DFT results

At the r2SCAN meta-GGA level, Ti3Co4Cu (space group P4/mmm) (remark: the magnetic order is undecided) shows a net moment per formula unit of 1.6 μB.

At the r2SCAN+rVV10 level, Ta2NbSe2S4 (space group P3m1) shows a net moment per formula unit of 2.32 μB.

According to HISS, MnCo5Ni4 (space group Pmmm) (remark: another spin order may be lower) has a net moment per formula unit of 17.98 μB.

According to r2SCAN+rVV10, KSc2InSe4 (space group C2/m) has a net moment per formula unit of 0.00 μB.